ScCuAl (Imma); r2SCAN meta-GGA; unit cell volume: 194.2 Å³; number of formula units Z: 4
MgAt2 (I-42d); r2SCAN meta-GGA; unit cell volume: 552.7 Å³; number of atoms in the cell: 12
Zr2AgCu (P4/mmm); r²SCAN+SOC; unit cell volume (4 atoms): 73.33 Å³
cubanite (CuFe2S3); optB86b-vdW; unit cell volume: 421.9 Å³; number of formula units Z: 4; volume per atom: 17.58 Å³
NaPd4Sb2 (R-3m); r2SCAN meta-GGA; unit cell volume (hexagonal axes, 21 atoms): 418.3 Å³; volume per atom: 19.92 Å³
Ca2AgIn (P4/mmm); HSE06 hybrid DFT; unit cell volume: 110.3 Å³; number of atoms in the cell: 4
cupric molybdate (CuMoO4) (Cmcm); GGA-PBEsol; unit cell volume: 303.9 Å³; number of formula units Z: 4
Zn3Al (P-1); vdW-DF-cx (remark: doubtful: it relaxed to a cell whose proportions differ from the given one's by over 8%); unit cell volume (4 atoms): 58.71 Å³
Mg2ZnN2 (I4/mmm); HSE06 hybrid DFT; unit cell volume: 159.6 Å³; number of atoms in the cell: 10
CaBi2 (Cmcm); PET-OMat-S (machine-learned potential); unit cell volume (12 atoms): 379.7 Å³
H3PO4 (P21/c); RPBE (remark: it relaxed far from the starting structure); unit cell volume (32 atoms): 416.0 Å³; volume per atom: 13.00 Å³
K2Tl3 (I4/mmm); r2SCAN meta-GGA; unit cell volume (Z = 4): 772.6 Å³
Ca2Mn2CuAs3 (P63/mmc); r2SCAN meta-GGA; unit cell volume (Z = 2): 333.8 Å³; volume per atom: 20.86 Å³
CdBe3Te4 (Pmn21); HSE06 hybrid DFT; unit cell volume (16 atoms): 401.3 Å³
GdRu (Pm-3m); r2SCAN meta-GGA; unit cell volume (Z = 1): 39.78 Å³; volume per atom: 19.89 Å³
ZrTiPd (P4/nmm); EAM (force field) (remark: doubtful: it relaxed to a cell whose proportions differ from the given one's by over 8%); unit cell volume: 114.0 Å³; number of atoms in the cell: 6
Cd5HgTe6 (P3m1); r2SCAN meta-GGA; unit cell volume (Z = 1): 423.9 Å³
Sn4GeSi3 (Amm2); MACE-MPA-0 (machine-learned potential); unit cell volume: 441.7 Å³; number of formula units Z: 2
Sr4MgIn (C2/c); r2SCAN meta-GGA; unit cell volume: 1074 Å³; number of atoms in the cell: 24
NiPdAl2 (P21/m); SevenNet-0 (machine-learned potential); unit cell volume: 108.0 Å³; number of atoms in the cell: 8
Sc2AuGa (Fm-3m); r2SCAN meta-GGA; unit cell volume: 307.8 Å³; number of atoms in the cell: 16
Na2SmTbSe4 (P2/m); r²SCAN+rVV10; unit cell volume: 205.5 Å³; number of atoms in the cell: 8
BaCaZr2O6 (P4/mmm); r2SCAN meta-GGA; unit cell volume: 143.7 Å³; number of formula units Z: 1
gold (Au) (Fm-3m); GGA-PBEsol; unit cell volume (4 atoms): 67.91 Å³; volume per atom: 16.98 Å³